Calculated properties

| Compound | Space group | Method | Electric field gradient V_zz at Cs [×10²¹ V/m²] | η_Q(Cs) | Magnitude of e²qQ/h at the Cs site [MHz] | Highest pure quadrupole resonance frequency of cesium [MHz] | Electric field gradient V_zz at Ra [×10²¹ V/m²] | η_Q(Ra) |
|---|---|---|---|---|---|---|---|---|
| Cs2RaP2O6 | R-3m | r²SCAN | 9.33 | 0.00 | 0.774 | 0.166 | 2.72 | 0.00 |